Calculated properties

With r2SCAN, we obtain for Ba4Pt2In3 in C2/m a plasma frequency of 2.42 eV, a r.m.s. Fermi speed of 4.01 ×10⁵ m/s, a resistivity–mean free path product (ρλ) of 36.7 ×10⁻¹⁶ Ω m², a minimum plasma energy ħω_p of 1.86 eV, an ωp,max of 3.12 eV and a resistivity × MFP along the best axis of 24.6 ×10⁻¹⁶ Ω m².

With r2SCAN, we obtain for Ba2Au3Ga4Sn in P-4m2 a plasma frequency of 4.22 eV, a r.m.s. Fermi speed of 5.93 ×10⁵ m/s, a resistivity–mean free path product (ρλ) of 17.1 ×10⁻¹⁶ Ω m², a minimum plasma energy ħω_p of 2.82 eV, an ωp,max of 4.77 eV and a resistivity × MFP along the best axis of 13.6 ×10⁻¹⁶ Ω m².

Calculations on TiNb6Mn2 in C2/m with r2SCAN yield a plasma frequency of 3.35 eV, a r.m.s. Fermi speed of 2.70 ×10⁵ m/s, a resistivity–mean free path product (ρλ) of 13.0 ×10⁻¹⁶ Ω m², a minimum plasma energy ħω_p of 2.40 eV, an ωp,max of 4.58 eV and a resistivity × MFP along the best axis of 7.37 ×10⁻¹⁶ Ω m².